## titanium trichloride [Fddd]
r²SCAN+U+rVV10 results
largest atomic moment: 0.82 μB
magnetisation: 0.00 T
lead of parallel spins over the best other order: -4 meV per magnetic atom

## Al6Cr [Cmcm]
r2SCAN results
largest atomic moment: 1.67 μB
magnetisation: 0.00 T
size of the spin polarisation at Fermi level: 0.0 %
lead of parallel spins over the best other order: -8.8 meV per magnetic atom

## CsAgF5 [P21]
r2SCAN results
largest atomic moment: 0.37 μB
magnetisation: 0.00 T
lead of parallel spins over the best other order: -14 meV per magnetic atom

## NiCo4Mn [P-3m1]
r2SCAN results
largest atomic moment: 3.43 μB
magnetisation: 2.02 T
size of the spin polarisation at Fermi level: 69 %
lead of parallel spins over the best other order: 106.1 meV per magnetic atom